First-principles data

With PET-MAD-S 1.6 (machine-learned potential), we obtain for rhombohedral Bi4 Pd4 Se1 Te3 in R3 a unit-cell volume (hexagonal axes, 36 atoms) of 894.6 Å³. Calculations on Pd2ZnSi in P21 with r²SCAN yield a cell volume V (Z = 4) of 224.2 Å³. With mBEEF, we obtain for chalcopyrite CdGeAs$_2$ in I-42d a unit cell volume (Z = 4) of 407.9 Å³. Calculations on Na2SnI2Cl2 in Cmmm with LDA yield a unit cell volume (14 atoms) of 410.8 Å³. Calculations on Y5NiS4 in C2/m with r²SCAN yield a volume of the unit cell of 429.6 Å³, a number of formula units Z of 2 and a volume per atom of 21.48 Å³. With GGA-PBE, we obtain for monoclinic As1 Cs3 Nb2 Se11 in Cc a cell volume V (Z = 4) of 2339 Å³. Calculations on hexagonal K2 Ni1 P1 in P-6m2 with r²SCAN yield a conventional cell volume (4 atoms) of 112.8 Å³. Calculations on orthorhombic Li1 Mn2 O4 in Pmc2$_1$ with r2SCAN+U yield a conventional cell volume of 136.1 Å³ and a number of atoms in the cell of 14.